DFT results

* tetragonal AuPd3La2Si4 in P-4m2: r²SCAN density of states at the Fermi level with spin-orbit coupling 0.40 per eV per atom
* Hf2Ta4C5 in C2/m, N substituting for C (next to 6 Hf), 1 in 15: r²SCAN a-axis length 5.983 Å, unit-cell edge length b 3.453 Å, lattice parameter c 14.22 Å, avg. dopant–NN distance (6 neighbors) 2.349 Å, per-atom volume change ΔV/V0 -0.507 %
* monoclinic ZnLaB5O10 in P21/c, (10-1)-oriented surface, O termination above B (out of BO2), 2 O (out of BO2) and O, from the bulk band edges: r²SCAN surface electron affinity χ 2.1 eV
* tetragonal RaNa2P2 in I4/mmm: HSE06 computed energy band gap 0.9 eV
* orthorhombic VZnO3 in Pnma: r²SCAN+U electron m* (∥ a) 0.55 mₑ, me*[001] 1.1 mₑ
* Rb3La2PuSe6 in C2/m: r²SCAN+rVV10 electron effective mass m* 28.00 mₑ
* tetragonal PtCo2FeN in P4/mmm, pressurized to 12 GPa: rMS-RPBEl magnetic moment 1.2 μB per atom
* trigonal Sc2CaTe3 in P-3m1: SevenNet-l3i5 (machine-learned potential) lowest zone-center optical phonon frequency (negative if imaginary) 65.89 cm^-1
* monoclinic InK3F7 in Cm: HSE06 computed direct gap Eg^dir 3.44 eV
* tetragonal CoSi2 in I4/mcm: SG4 DOS within ~0.4 eV of EF 0.357 states/eV per atom, frequency of the highest optical mode at Γ in the computed cell 441.4 cm^-1
* orthorhombic Mo9Be4Li7Si14N36 in Amm2: r²SCAN+rVV10 magnetic moment 0.0 μB per atom
* orthorhombic Rh2B in Pnma: r²SCAN CIE 1976 lightness 83, CIELAB a* 0.00, CIELAB b* 4, C* value in CIELAB color space 4
* monoclinic W3Ba2O10 in C2/m: r²SCAN+U n-type DOS effective mass 4.0 mₑ, effective density of states in the conduction band at 300 K 2e+20 cm⁻³, energy distance to the next-lowest conduction band with the same spin orientation 0.18 eV, effective hole mass 2.3 mₑ, density of states effective mass of holes 6.1 mₑ, NV (300 K) 3.8e+20 cm⁻³
* monoclinic InGeO3 in C2/c, electron carriers: HSE06 + SOC Seebeck coefficient at 300 K and a carrier concentration of 1e+18 cm⁻³ -635 uV/K, Seebeck coefficient at 300 K and a carrier concentration of 1e+19 cm⁻³ -437 uV/K, Seebeck coefficient at 300 K and a carrier concentration of 1e+20 cm⁻³ -241 uV/K, Seebeck coefficient at 300 K and a carrier concentration of 1e+21 cm⁻³ -79 uV/K
* Pnma LaAsTe(001) on P-4m2 AlGaAs2(001) [zincblende (100)]: r²SCAN+rVV10 W_sep 0.91 J m-2, shortest interatomic distance across the interface 2.69 Å, interface dipole Δ -0.48 eV
* tetragonal Ir4TaCa2Si3 in P-4m2: r²SCAN (remark: metallic, and in good metals electrons carry most of the heat) Pugh ratio (K/G) 2.60, longitudinal sound velocity 4.80 km s⁻¹, sound velocity vT (shear mode) 2.42 km s⁻¹, Debye velocity 2.71 km s⁻¹, θD 311 K, amorphous limit of the lattice thermal conductivity 0.80 W/mK